First-principles data

| Formula | Case | Functional | Depth of the valence band maximum below the vacuum level in semilocal DFT [eV] | Surface electron affinity χ from a semilocal functional [eV] |
|---|---|---|---|---|
| calcium magnesium metasilicate diopside | (100) facet | r²SCAN+rVV10 | 5.03 | -0.93 |